Calculated properties

At the PET-OMAD-S (machine-learned potential) level, wurtzite BeO (+5.4% [11-20]/[0001] shear strain) shows a mean lattice thermal conductivity at 300 K of 305.5 W/(m K), a lattice thermal conductivity across the c axis at 300 K of 309.3 W/(m K), a lattice thermal conductivity along the c axis at 300 K of 297.9 W/(m K) and a mean lattice thermal conductivity at 300 K with a single isotope of each element of 311.2 W/(m K). Experiment gives unstrained BeO (P63mc) a thermal conductivity of 272 W/(m K) (ceramic, 300 K, 2% porosity). Experiment gives unstrained BeO (alpha, P63mc) a thermal conductivity of 2.72 W/(cm K) (300 K). Experiment gives unstrained BeO (bromellite, P63mc) a thermal conductivity of 370 W/(m K) (in the basal plane).

At the PET-MAD-S 1.6 (machine-learned potential) level, stannite Cu2CdGeSe4 (I-42m) shows a mean lattice thermal conductivity at 300 K of 3.816 W/(m K), a lattice thermal conductivity across the c axis at 300 K of 3.866 W/(m K), a lattice thermal conductivity along the c axis at 300 K of 3.716 W/(m K) and a mean lattice thermal conductivity at 300 K with a single isotope of each element of 3.856 W/(m K).

At the r²SCAN level, LiScTe2 (P3m1) (remark: doubtful) shows a mean lattice thermal conductivity at 300 K of 5.638 W/(m K), a lattice thermal conductivity across the c axis at 300 K of 7.025 W/(m K), a lattice thermal conductivity along the c axis at 300 K of 2.865 W/(m K) and a mean lattice thermal conductivity at 300 K with a single isotope of each element of 5.736 W/(m K).

According to PET-OMat-S (machine-learned potential), MgCdHgS3 (P3m1) (remark: doubtful) has a mean lattice thermal conductivity at 300 K of 3.438 W/(m K), a lattice thermal conductivity across the c axis at 300 K of 4.427 W/(m K), a lattice thermal conductivity along the c axis at 300 K of 1.460 W/(m K) and a mean lattice thermal conductivity at 300 K with a single isotope of each element of 3.515 W/(m K).